A neutral In monovacancy in In2S3 (indium sulphide) in R-3c (In-rich) was studied in DFT-r2SCAN, where its E_form equals 4.51 eV.

Within r²SCAN+rVV10, a neutral Y monovacancy in Y4PtS2 in R-3m (Y-rich) is found to have an E_form of 1.97 eV.

Within DFT-r2SCAN, a neutral S monovacancy in Ca15PoS14 in P-3m1 (S-rich) is found to have an E_form of 5.37 eV.

A neutral Au monovacancy in MgAuCu2 in P4/mmm (32-atom cell, from the pure elements) was studied in DFT-r2SCAN, where its E_form equals 1.57 eV.

The neutral O interstitial in Ag2CuAlSe4 in I-4 (32-atom cell, from the pure elements) was studied in MACE-MPA-0 (machine-learned potential), where its E_form equals -1.61 eV.

Within PET-OMAD-S (machine-learned potential), neutral Y on the Al site in Y2Ga3Al3 in R-3m (32-atom cell, from the pure elements) is found to have an E_form of 0.73 eV.

A neutral H monovacancy in C4H8N2O3 in P2_1/c (site 4e at 0.21 0.75 0.53, H-rich) was studied in r²SCAN+rVV10, where its E_form equals 1.49 eV.

A neutral Tl vacancy in TlCuSe in P4/nmm (24-atom cell, from the pure elements) was studied in DFT-HSE06 (remark: doubtful: it includes the strain energy of another functional's geometry), where its E_form equals 0.63 eV.

A neutral As vacancy (site 3 of 5) in In7GaP3As5 in P1 (32-atom cell, from the pure elements) was studied in DFT-PBEsol, where its E_form equals 2.35 eV.

A neutral As monovacancy (next to 2 La and 4 Y) in LaY3As4 in Cmmm (48-atom cell, from the pure elements) was studied in DFT-PBEsol, where its E_form equals 3.10 eV.

A neutral N monovacancy in Y6Al2N in Fm-3m (36-atom cell, from the pure elements) was studied in MS-PBEl (remark: doubtful: it includes the strain energy of another functional's geometry), where its E_form equals 3.87 eV.

Neutral Sb on the Cd site in RaCdSbF in P4/nmm (32-atom cell, from the pure elements) was studied in DFT-HSE06 (remark: doubtful: it includes the strain energy of another functional's geometry), where its E_form equals 2.23 eV.